Simulation summary

| Compound | Space group | Functional | Result |
|---|---|---|---|
| K2LiPt2O6 | C2/m | HSE | max. abs. magnetic moment per O atom (within atomic spheres) 0.17 μB; max. abs. magnetic moment per Pt atom (within atomic spheres) 0.17 μB |
| Ca2Co(CN)2 | Ibam | HSE | max. abs. magnetic moment per Co atom (within atomic spheres) 1.12 μB |
| KMnInBr4 | P21/m | HSE | max. abs. magnetic moment per Mn atom (within atomic spheres) 4.39 μB |
| Cs4FeO4 | P21/c | HSE | max. abs. magnetic moment per Fe atom (within atomic spheres) 3.05 μB; max. abs. magnetic moment per O atom (within atomic spheres) 0.13 μB |
| nickel tetrachloroaluminate | C2/c | HSE | max. abs. magnetic moment per Ni atom (within atomic spheres) 1.69 μB |
| K4Fe2O5 | P21/c | HSE | max. abs. magnetic moment per Fe atom (within atomic spheres) 3.68 μB; max. abs. magnetic moment per O atom (within atomic spheres) 0.25 μB |
| Ag2Mn2Fe(PO4)3 | C2 | HSE | max. abs. magnetic moment per Mn atom (within atomic spheres) 4.33 μB; max. abs. magnetic moment per Fe atom (within atomic spheres) 4.05 μB |
| NH4FeBr3 | P1 | HSE | max. abs. magnetic moment per Fe atom (within atomic spheres) 3.62 μB |
| ilesite (MnSO4·4H2O) | - | HSE | max. abs. magnetic moment per Mn atom (within atomic spheres) 4.29 μB |
| Rb2MoSe2S | C2/m | HSE | max. abs. magnetic moment per Mo atom (within atomic spheres) 0.67 μB |
| Ba4YMn3O12 | R-3m | HSE | max. abs. magnetic moment per Mn atom (within atomic spheres) 2.57 μB; max. abs. magnetic moment per O atom (within atomic spheres) 0.12 μB |
| SrMn2(P2O7)2 | P-1 | HSE | max. abs. magnetic moment per Mn atom (within atomic spheres) 3.31 μB |
| Cu2PdSnS4 | I-42m | HSE | max. abs. magnetic moment per Pd atom (within atomic spheres) 0.74 μB; max. abs. magnetic moment per S atom (within atomic spheres) 0.14 μB; max. abs. magnetic moment per Cu atom (within atomic spheres) 0.13 μB |
| Na2InCrF8 | Cmmm | HSE | max. abs. magnetic moment per Cr atom (within atomic spheres) 2.40 μB |
| CuV3(PO4)4 | Pm | HSE | max. abs. magnetic moment per V atom (within atomic spheres) 1.53 μB; max. abs. magnetic moment per Cu atom (within atomic spheres) 0.77 μB |
| LiMnV(PO4)2F2 | P1 | HSE | max. abs. magnetic moment per Mn atom (within atomic spheres) 3.34 μB; max. abs. magnetic moment per V atom (within atomic spheres) 0.77 μB |